Calculated properties

Crystal, Space group, System, Method, Remark, Result
C₁₂H₁₂BF₂N₃O, "P1̄, #2", -, r2SCAN+rVV10, -, B/G 2.27; compressional wave velocity 3.76 km/s; transverse speed of sound 1.98 km/s; average speed of sound 2.21 km/s; Debye temperature θD 317 K; amorphous limit of the lattice thermal conductivity 0.99 W m-1 K-1
Ir-Ag-Cu-Al compound IrAgCu₂Al₄, "P3m1, #156", "neutral antisite iridium on the aluminum sublattice (IrAl) (next to 6 Al, 4 Cu and 3 Ir), 32-atom cell, chemical potentials of the pure elements", HSE06, doubtful: it includes the strain energy of another functional's geometry, formation enthalpy 1.4 eV
SrSn4Te5, Immm, holes, r2SCAN+SOC, "The undoped crystal's own electrons and holes change the coefficient by 10 μV/K or more up to 10¹⁸ per cm³ at 600 K and up to 10¹⁹ at 900 K, and the second set's often at heavier doping and lower temperature too. Those values hang on the gap, and on giving electrons and holes the same relaxation time. r2SCAN usually makes a gap too narrow. HSE06 gives these bands a gap of 0.48 eV", largest ratio of power factor to scattering time at room temperature 14 ×10¹⁰ W/(m K² s); largest ratio of power factor to scattering time at 600 K 39 ×10¹⁰ W/(m K² s); largest ratio of power factor to scattering time at 900 K 63 ×10¹⁰ W/(m K² s)
glassy Zr₂Al₂O₇, -, "interstitial oxygen (Oᵢ), averaged over sites, EF = E_VBM, relative to O₂ molecules", r2SCAN, the same calculation in HSE06 failed its lab check; a learned potential made the glass, defect formation enthalpy in charge state +1 0.28 eV; defect formation enthalpy in charge state 0 0.44 eV; defect formation enthalpy in charge state -1 1.74 eV; defect formation enthalpy in charge state -2 2.83 eV
SrPbSO₆, "P312, #149", -, r2SCAN, -, frequency of the lowest Γ-point optical mode (negative values denote imaginary frequencies) 64.61 1/cm; ⟨ε∞⟩ 3.893; static refractive index n(0) averaged over directions 1.973; birefringence Δn (ne − no) -0.364
Cd-Pt-Zn compound Cd₃Pt₄Zn, "I4/mmm, #139", -, optPBE-vdW, -, "near-Fermi-level density of states (DOS, window half-width ≈ 0.2 eV) 0.268 states/eV per atom"
POF, "P2₁, #4", -, LDA, doubtful, electron effective mass m* 0.96 m₀
yttrium chromium boride (YCrB₄), "Pbam, #55", (041) surface plane, PBEsol, -, surface energy σ 2.9 J/m^2
V₄C₂GaSn, "P6̄m2, #187", -, PBEsol, -, formation energy -0.5 eV atom⁻¹
Cs₃Mo₂O₆F₃, "P6₃/mmc, #194", -, r2SCAN, -, shear modulus μ 12.1 GPa; Young's modulus of elasticity 31.2 GPa; lateral contraction ratio ν 0.29; density ρ 4.54 g cm⁻³; bulk modulus 24.4 GPa; universal anisotropy index (5G_V/GR + KV/KR − 6) 0.09
FeB-type MnB, -, uniaxially strained by -0.75% along [010], PBEsol+DMFT, -, long-time d-shell moment in the paramagnet (maximum over sites) 1.103 Bohr magnetons; largest instantaneous d-shell moment m_inst 2.162 Bohr magnetons; quasi-particle mass in units of the bare band mass 2.708
Mg-Zr-Rh-Al compound MgZrRhAl, "F4̄3m, #216", -, r2SCAN, -, maximum Pockels coefficient r_max 0.28 pm/V; (n³r)_max 26.0 pm/V; largest n³r divided by the dielectric constant along the field 0.67 pm/V; optical index n 4.517
CaMgGeSiN₄, "P1, #1", 2/2 SL, HSE06, -, mean Mg–neighbor distance (4 nearest neighbors) 2.204 Å
Tl3CeF7, Cm, -, r2SCAN, -, "hole effective mass at 8° from the c axis 1.7 m₀; b-axis hole mass mh,b 5.1 m₀; valence-band hole effective mass at an angle of 8° to the reciprocal axis a* 14 m₀"
C24H31KN4O16, P-1, -, r2SCAN+rVV10, -, average volume per atom 9 Å³ per atom
sodium barium lanthanum bromide (NaBaLaBr₆), "P3̄1c, #163", -, r2SCAN+rVV10, -, m* of holes parallel to the (001) plane 16 m₀; hole mass parallel to the c-axis 2.1 m₀
yttrium selenide (Y₂Se₃), "P3̄m1, #164", strained +1.5% in shear between [11̄00] and [0001], QSGW, -, calculated electronic band gap 2.2 eV
C8H12Cl6N4O2Re, P21/c, -, r2SCAN+rVV10, -, n(Re 5d) per atom summed over filled states 4.9; centre of gravity of the occupied Re 5d states with respect to the top of the valence band -2.92 eV; n(C 2p) per atom summed over filled states 2.3; centre of gravity of the occupied C 2p states with respect to the top of the valence band -6.25 eV; n(O 2p) per atom summed over filled states 5.0; centre of gravity of the occupied O 2p states with respect to the top of the valence band -5.00 eV
Zr-In-Sn compound ZrInSn₂, "P4/mmm, #123", -, r2SCAN, -, zz component of the Zr electric-field-gradient tensor in its principal axis system 1.15 ×10²¹ V/m²; EFG asymmetry (Zr) 0.00; Zr quadrupolar coupling magnitude 4.90 MHz; highest-frequency Zr NQR line 1.47 MHz; zz component of the In electric-field-gradient tensor in its principal axis system -20.5 ×10²¹ V/m²; EFG asymmetry (In) 0.00
tin platinum oxide (SnPtO₄), -, "neutral vacant oxygen site (VO) (next to 2 Pt and 1 Sn) in a sheet, 36-atom simulation cell", HSE06, -, height difference Δz between the highest and lowest atoms 2.021 Å; average outward displacement of the defect's nearest neighbors -0.012 Å; maximum host-atom displacement Δr_max 0.147 Å
fluorite CaF₂, -, oxygen–yttrium defect pair (OF–YCa), HSE06, -, donor level (0/+) above Ev 3.15 eV; donor ionization energy (0/+) 6.30 eV
diamond-cubic Ge, Fd-3m, Sn on Ge's site next to a vacancy of Ge, HSE06, -, "binding energy Eb ((Sn_Ge-Vac_Ge)′ from Sn_Ge× + Vac_Ge′, positive if bound) 0.93 eV; binding energy Eb ((Sn_Ge-Vac_Ge)′′ from Sn_Ge× + Vac_Ge′′, positive if bound) 0.92 eV"
silver cadmium fluoride (AgCdF₆), "P1̄, #2", -, r2SCAN shifted to the HSE06 gap, -, n∞ 2.07; electronic part of the relative permittivity (εel) 4.28; refractive index n (λ = 589 nm) 2.34; long-wavelength birefringence 0.135; birefringence value (Δn) at λ = 589 nm 0.312; lowest photon energy with direct absorption coefficient α_dir ≥ 1 μm⁻¹ 1.97 eV
La2Rh4GeAs3, P-4m2, -, r2SCAN, -, formation energy -1.0 eV atom⁻¹